DFT results

According to r²SCAN, AlAgPdTi in F-43m has a number of electrons in occupied 3d states per Ti atom of 2.9, a normalized first moment of the occupied Ti 3d projected density of states about E_F of -1.89 eV, a number of electrons in occupied 4d states per Pd atom of 9.3, a normalized first moment of the occupied Pd 4d projected density of states about E_F of -3.74 eV, a number of electrons in occupied 4d states per Ag atom of 9.7 and a normalized first moment of the occupied Ag 4d projected density of states about E_F of -5.80 eV.

At the r²SCAN level, Sn3NiLa in I4mm shows a number of electrons in occupied 5s states per Sn atom of 1.5, a normalized first moment of the occupied Sn 5s projected density of states about E_F of -7.61 eV, a number of electrons in occupied 5p states per Sn atom of 2.6 and a normalized first moment of the occupied Sn 5p projected density of states about E_F of -3.31 eV.

According to r²SCAN, BaVO6P in P21/c has a number of electrons in occupied 5p states per Ba atom of 5.9, a centroid of the occupied Ba 5p PDOS (E_VBM = 0) of -10.01 eV, a number of electrons in occupied 3d states per V atom of 2.9, a centroid of the occupied V 3d PDOS (E_VBM = 0) of -3.19 eV, a number of electrons in occupied 3p states per P atom of 1.0 and a centroid of the occupied P 3p PDOS (E_VBM = 0) of -4.86 eV.

According to r²SCAN+U, MnCuO3F in C2/m has a number of electrons in occupied 3d states per Cu atom of 9.0, a normalized first moment of the occupied Cu 3d projected density of states about E_F of -4.00 eV, a number of electrons in occupied 3d states per Mn atom of 4.7, a normalized first moment of the occupied Mn 3d projected density of states about E_F of -4.26 eV, a number of electrons in occupied 2p states per O atom of 4.9 and a normalized first moment of the occupied O 2p projected density of states about E_F of -3.12 eV.

According to r²SCAN, RuErSr2O6 in P21/c has a number of electrons in occupied 5d states per Er atom of 1.3, a centroid of the occupied Er 5d PDOS (E_VBM = 0) of -3.11 eV, a number of electrons in occupied 4d states per Ru atom of 5.5, a centroid of the occupied Ru 4d PDOS (E_VBM = 0) of -4.20 eV, a number of electrons in occupied 2p states per O atom of 5.0 and a centroid of the occupied O 2p PDOS (E_VBM = 0) of -2.55 eV.

According to r²SCAN, PtRuLaGe2 in P4/nmm has a number of electrons in occupied 5d states per La atom of 2.0, a normalized first moment of the occupied La 5d projected density of states about E_F of -2.79 eV, a number of electrons in occupied 4f states per La atom of 0.2, a normalized first moment of the occupied La 4f projected density of states about E_F of -1.74 eV, a number of electrons in occupied 4d states per Ru atom of 7.5 and a normalized first moment of the occupied Ru 4d projected density of states about E_F of -2.04 eV.

At the r²SCAN level, Ti5P3 in Pnma shows a number of electrons in occupied 3d states per Ti atom of 3.1, a normalized first moment of the occupied Ti 3d projected density of states about E_F of -2.10 eV, a number of electrons in occupied 3p states per P atom of 3.9 and a normalized first moment of the occupied P 3p projected density of states about E_F of -4.39 eV.

At the r²SCAN+rVV10 level, C10H13O11Pr in P-1 shows a number of electrons in occupied 5d states per Pr atom of 1.1, a centroid of the occupied Pr 5d PDOS (E_VBM = 0) of -3.79 eV, a number of electrons in occupied 1s states per H atom of 0.5, a centroid of the occupied H 1s PDOS (E_VBM = 0) of -6.41 eV, a number of electrons in occupied 2p states per C atom of 2.5 and a centroid of the occupied C 2p PDOS (E_VBM = 0) of -5.15 eV.